First-principles data

1. Ta2VMo3 in P4/mmm, on the lattice of Ta2NbMo3: PBEsol phonon-induced electrical resistivity parallel to the basal plane at 300 K 6.123 μΩ·cm, phonon resistivity ρ_ph parallel to c at T = 300 K 7.411 μΩ·cm, total EPC strength λ 0.329, electron mean free path at 300 K 11.58 nm
2. YNiGa2 in R-3m: r2SCAN phonon-induced electrical resistivity parallel to the basal plane at 300 K 19.07 μΩ·cm, phonon resistivity ρ_ph parallel to c at T = 300 K 60.82 μΩ·cm, total EPC strength λ 0.449, electron mean free path at 300 K 6.415 nm
3. BCCuY in P4/nmm: r2SCAN phonon-induced electrical resistivity parallel to the basal plane at 300 K 22.96 μΩ·cm, phonon resistivity ρ_ph parallel to c at T = 300 K 49.38 μΩ·cm, total EPC strength λ 0.525, electron mean free path at 300 K 7.711 nm
4. PtSr2Zn in R3m: r2SCAN phonon-induced electrical resistivity parallel to the basal plane at 300 K 13.93 μΩ·cm, phonon resistivity ρ_ph parallel to c at T = 300 K 18.06 μΩ·cm, total EPC strength λ 0.199, electron mean free path at 300 K 14.77 nm